Calculated properties

ε-Ni3N(10-11)/tetragonal RbN3(112); r²SCAN+rVV10 (remark: this method failed a lab check: work of separation); work of separation: 1.05 J/m²
cubic NbO(100)/hexagonal BN(0001); r²SCAN+rVV10 (remark: this method failed a lab check: work of separation); work of separation: 0.87 J/m²
P-3m1 Ti2O(0001) on R-3m RbPrSe2(0001); r²SCAN+rVV10 (remark: this method failed a lab check: work of separation); work of separation: 0.40 J/m²
hexagonal YCu5(10-10)/monoclinic B4C(010); r²SCAN+rVV10 (remark: this method failed a lab check: work of separation); work of separation: 3.76 J/m²
orthorhombic V2B3(010)/cubic LaZn(110); r²SCAN+rVV10; work of separation: 3.22 J/m²; shortest distance across: 2.30 Å; contact potential: 1.10 eV
P2/c InTaO4(010) on Pbca HfO2(010); r²SCAN+rVV10; work of separation: 2.86 J/m²; shortest distance across: 2.15 Å; interface dipole: -0.795 eV
tetragonal CuMnAs(001)/cubic SrTiO3(100); r²SCAN+rVV10 (remark: this method failed a lab check: work of separation); work of separation: 2.26 J/m²
cubic ZnS(100)/tetragonal Sr2TiO4(001); r²SCAN+rVV10; work of separation: 1.15 J/m²; shortest distance across: 1.92 Å; interface dipole: 2.67 eV
body-centered cubic K(111)/t-ZrO2(101); r²SCAN+rVV10 (remark: this method failed a lab check: work of separation); work of separation: 0.39 J/m²
orthorhombic PdSi(101)/cubic PbTe(100); r²SCAN+rVV10 (remark: this method failed a lab check: work of separation); work of separation: 1.02 J/m²
Ru(0001)/LaScO3(001) interface; r²SCAN+rVV10 (remark: this method failed a lab check: a work of adhesion's change between two substrates); work of separation: 1.74 J/m²; work of adhesion (at most twice the metal's surface energy): 1.74 J/m²; contact angle: 118 degrees
trigonal La2O2S(0001)/tetragonal YPO4(100); r²SCAN+rVV10; work of separation: 1.18 J/m²; shortest distance across: 2.16 Å; interface dipole: -1.04 eV